Simulation summary

| formula | space group | system | functional | adsorption energy of whole H2O in r2SCAN [eV] |
|---|---|---|---|---|
| ThGe2 (thorium digermanide) | Cmmm | (010) slab | DFT (r2SCAN) | -0.87 |